DFT results

AuCoPd2As2 [P-4m2] by PET-OMat-S (machine-learned potential) → unit cell volume (6 atoms) 96.30 Å³